First-principles data

| formula | space group | method | lowest optical phonon at the zone centre (negative if imaginary) [cm⁻¹] | resistivity from phonons at 300 K (in the basal plane) [μΩ cm] | resistivity from phonons at 300 K (along c) [μΩ cm] | electron-phonon coupling constant λ | electrons' mean free path at 300 K [nm] |
|---|---|---|---|---|---|---|---|
| Zr₂TiMgC | P4/mmm, tetragonal | DFT-PBEsol | 172.1 | 34.58 | 35.64 | 0.353 | 4.439 |